First-principles data

formula	symmetry	theory	result
ZnVTi2N	P4/mmm, No. 123	r²SCAN	EFG V_zz (N) -0.89 ×10²¹ V/m²; N quadrupolar asymmetry parameter η_Q 0.00; N quadrupolar coupling magnitude 0.440 MHz; position of the highest-frequency peak in the nitrogen NQR spectrum 0.330 MHz
Pd3S2	C2/c	r²SCAN	EFG V_zz (S) -3.96 ×10²¹ V/m²; S quadrupolar asymmetry parameter η_Q 0.62; S quadrupolar coupling magnitude 6.64 MHz; position of the highest-frequency peak in the sulfur NQR spectrum 3.53 MHz
Ag2MnSe3	C2/c	r²SCAN	EFG V_zz (Ag) -2.58 ×10²¹ V/m²; Ag quadrupolar asymmetry parameter η_Q 0.77; EFG V_zz (Mn) 0.85 ×10²¹ V/m²; Mn quadrupolar asymmetry parameter η_Q 0.97; Mn quadrupolar coupling magnitude 6.77 MHz; position of the highest-frequency peak in the manganese NQR spectrum 1.80 MHz
Ru2ScY2	Immm, No. 71	r²SCAN	EFG V_zz (Ru) -7.56 ×10²¹ V/m²; Ru quadrupolar asymmetry parameter η_Q 0.64; Ru quadrupolar coupling magnitude 84.1 MHz; position of the highest-frequency peak in the ruthenium NQR spectrum 23.6 MHz
Cd3MgSe4	P-43m, No. 215	r2SCAN+rVV10	EFG V_zz (Mg) 0.00 ×10²¹ V/m²; EFG V_zz (Cd) 1.18 ×10²¹ V/m²; Cd quadrupolar asymmetry parameter η_Q 0.00; EFG V_zz (Se) -6.15 ×10²¹ V/m²; Se quadrupolar asymmetry parameter η_Q 0.00
AlZr2ScN	P4/mmm, No. 123	r²SCAN	EFG V_zz (N) 0.49 ×10²¹ V/m²; N quadrupolar asymmetry parameter η_Q 0.00; N quadrupolar coupling magnitude 0.242 MHz; position of the highest-frequency peak in the nitrogen NQR spectrum 0.181 MHz
TiCrIn2F8	P-1, No. 2	r2SCAN+U+rVV10	EFG V_zz (In) -5.50 ×10²¹ V/m²; In quadrupolar asymmetry parameter η_Q 0.31; In quadrupolar coupling magnitude 103 MHz; position of the highest-frequency peak in the indium NQR spectrum 17.0 MHz; EFG V_zz (Cr) -2.33 ×10²¹ V/m²; Cr quadrupolar asymmetry parameter η_Q 0.21
FeCoNiPt	Pmmm	r²SCAN	EFG V_zz (Fe) 1.65 ×10²¹ V/m²; EFG V_zz (Co) -3.66 ×10²¹ V/m²; Co quadrupolar asymmetry parameter η_Q 0.12; Co quadrupolar coupling magnitude 37.2 MHz; position of the highest-frequency peak in the cobalt NQR spectrum 7.95 MHz
SnCdSc	Cmmm, No. 65	r²SCAN	EFG V_zz (Sc) 0.45 ×10²¹ V/m²; Sc quadrupolar asymmetry parameter η_Q 0.13; Sc quadrupolar coupling magnitude 2.40 MHz; position of the highest-frequency peak in the scandium NQR spectrum 0.514 MHz; EFG V_zz (Sn) 20.9 ×10²¹ V/m²; Sn quadrupolar asymmetry parameter η_Q 0.46
SnZrMn2O6	R3, No. 146	r2SCAN+U	EFG V_zz (Zr) 1.70 ×10²¹ V/m²; Zr quadrupolar asymmetry parameter η_Q 0.00; Zr quadrupolar coupling magnitude 7.25 MHz; position of the highest-frequency peak in the zirconium NQR spectrum 2.17 MHz; EFG V_zz (Sn) 1.55 ×10²¹ V/m²; Sn quadrupolar asymmetry parameter η_Q 0.00
CsGeVF6	P1	r2SCAN+U	EFG V_zz (Cs) -4.48 ×10²¹ V/m²; Cs quadrupolar asymmetry parameter η_Q 0.32; Cs quadrupolar coupling magnitude 0.372 MHz; position of the highest-frequency peak in the cesium NQR spectrum 0.079 MHz; EFG V_zz (Ge) -16.3 ×10²¹ V/m²; Ge quadrupolar asymmetry parameter η_Q 0.21
CsTl2BiBr6	R3	r2SCAN+rVV10	EFG V_zz (Cs) 6.02 ×10²¹ V/m²; Cs quadrupolar asymmetry parameter η_Q 0.00; Cs quadrupolar coupling magnitude 0.499 MHz; position of the highest-frequency peak in the cesium NQR spectrum 0.107 MHz; EFG V_zz (Bi) -1.08 ×10²¹ V/m²; Bi quadrupolar asymmetry parameter η_Q 0.00